First-principles data

DFT (r2SCAN) gives Mg3MoO6 (R3, No. 146) an RMS displacement per Cartesian direction of O atoms at 0 K of 5.4 pm, an RMS displacement per Cartesian direction of O atoms at room temperature of 7.4 pm, an RMS displacement per Cartesian direction of Mg atoms at 0 K of 5.0 pm, an RMS displacement per Cartesian direction of Mg atoms at room temperature of 7.4 pm, an RMS displacement per Cartesian direction of Mo atoms at 0 K of 3.1 pm and an RMS displacement per Cartesian direction of Mo atoms at room temperature of 5.7 pm.